{"formula": "BaPbBiSb", "sg": "Pmmm", "xc": "optB86b-vdW", "volume of the unit cell (4 atoms) [Å³]": 129.5}
{"formula": "Ti2Ru3O10", "sg": "Cmmm", "xc": "DFT (r2SCAN)", "unit-cell volume (Z = 4) [Å³]": 628.8}
{"formula": "Ti3S2Se4", "sg": "P3m1", "xc": "DFT-LDA", "unit cell volume [Å³]": 172.7, "number of formula units Z": 1}
{"formula": "Bi2InS4Cl", "sg": "C2/m", "xc": "DFT (PBEsol)", "unit cell volume [Å³]": 363.0, "number of atoms in the cell": 16}
{"formula": "CsAgHgSe2", "sg": "I-4m2", "xc": "r2SCAN+D3(BJ)-ATM", "conventional cell volume (Z = 2) [Å³]": 287.3, "volume per atom [Å³]": 28.73}
{"formula": "VFeP2S6", "sg": "C2", "xc": "rVV10", "unit cell volume (20 atoms) [Å³]": 389.8}
{"formula": "zircon-type LuVO4", "sg": "I41/amd", "xc": "DFT (PBEsol)", "volume of the conventional unit cell (24 atoms) [Å³]": 304.7}
{"formula": "Bi12TeO20", "sg": "I23", "xc": "DFT (PBEsol)", "unit-cell volume [Å³]": 1074, "number of atoms in the cell": 66, "volume per atom [Å³]": 16.28}
{"formula": "Mg4Ru3Pt9", "sg": "Pm-3m", "xc": "DFT (r2SCAN)", "unit cell volume [Å³]": 481.3, "number of formula units Z": 2, "volume per atom [Å³]": 15.04}
{"formula": "KGaSe2", "sg": "C2/c", "xc": "PET-OMAD-S (machine-learned potential)", "cell volume V (16 atoms) [Å³]": 464.6}
{"formula": "Cd3Zn3S2Te4", "sg": "P3m1", "xc": "Stillinger-Weber (force field)", "volume of the conventional unit cell (12 atoms) [Å³]": 333.5}
{"formula": "Bi3Sb", "sg": "Cm", "xc": "DFT (PBE)", "cell volume (Z = 2) [Å³]": 284.5}
{"formula": "YNiS3", "sg": "Pnma", "xc": "DFT (PBEsol)", "volume of the conventional unit cell [Å³]": 336.2, "number of atoms in the cell": 20, "volume per atom [Å³]": 16.81}
{"formula": "CuAu-ordered Ga2SbAs", "sg": "P-4m2", "xc": "r2SCAN+rVV10", "unit cell volume [Å³]": 101.6, "number of atoms in the cell": 4, "volume per atom [Å³]": 25.40}
{"formula": "Rb2PdP2", "sg": "Cmcm", "xc": "MACE-MPA-0 (machine-learned potential)", "conventional cell volume (Z = 4) [Å³]": 598.8}
{"formula": "CuSn2Sb3", "sg": "P3m1", "xc": "DFT (r2SCAN)", "unit cell volume (Z = 1) [Å³]": 167.9}
{"formula": "Rb3Rh2IrSe6", "sg": "C2/m", "xc": "DFT (r2SCAN)", "volume of the unit cell [Å³]": 578.4, "number of atoms in the cell": 24}
{"formula": "AgCuCl6", "sg": "P312", "xc": "DFT (PBEsol)", "unit cell volume (8 atoms) [Å³]": 163.2, "volume per atom [Å³]": 20.41}
{"formula": "RbCl2", "sg": "I4/mmm", "xc": "DFT (r2SCAN)", "unit cell volume [Å³]": 423.4, "number of formula units Z": 4, "volume per atom [Å³]": 35.29}
{"formula": "Sr2Pb2BiAs2Cl3", "sg": "Cm", "xc": "DFT-LDA", "unit cell volume [Å³]": 563.7, "number of atoms in the cell": 20}
{"formula": "LiAgB2C2", "sg": "P-3m1", "xc": "DFT (PBE)", "unit cell volume [Å³]": 53.21, "number of atoms in the cell": 6}
{"formula": "Cu4MgCd3Bi4", "sg": "P-43m", "xc": "DFT-LDA", "unit-cell volume [Å³]": 257.1, "number of atoms in the cell": 12}
{"formula": "α-Ti3SiC2", "xc": "DFT (r2SCAN)", "unit-cell volume [Å³]": 144.0, "number of atoms in the cell": 12}
{"formula": "Ba2ZrPbO6", "sg": "I4/m", "xc": "optB88-vdW", "unit cell volume [Å³]": 315.4, "number of atoms in the cell": 20}
{"formula": "Ba2V2Te2O11", "sg": "P21/m", "xc": "PBE0", "cell volume [Å³]": 563.0, "number of formula units Z": 2}
{"formula": "Rb2AgNbO4", "sg": "I-4", "xc": "DFT (r2SCAN)", "volume of the unit cell (Z = 2) [Å³]": 311.5}
{"formula": "In3AlAs3Sb", "sg": "R3m", "xc": "MACE-MPA-0 (machine-learned potential)", "conventional cell volume (hexagonal axes, 24 atoms) [Å³]": 710.4}
{"formula": "AlBi2Se4", "sg": "R-3m", "xc": "rVV10", "cell volume (hexagonal axes) [Å³]": 555.1, "number of atoms in the cell": 21}
{"formula": "Si2SO3", "sg": "C2", "xc": "r2SCAN+D3(BJ)-ATM", "unit-cell volume [Å³]": 194.6, "number of formula units Z": 2}
{"formula": "BaRh2Zn", "sg": "R3m", "xc": "PET-OMat-S (machine-learned potential)", "cell volume (hexagonal axes) [Å³]": 285.8, "number of formula units Z": 3, "volume per atom [Å³]": 23.81}
{"formula": "SnGeSSe3", "sg": "P21/m", "xc": "HSE06+D3", "volume of the conventional unit cell [Å³]": 291.2, "number of formula units Z": 2, "volume per atom [Å³]": 24.26}
{"formula": "Sm2O2Se", "sg": "P-3m1", "xc": "DFT (r2SCAN)", "unit cell volume [Å³]": 93.45, "number of formula units Z": 1, "volume per atom [Å³]": 18.69}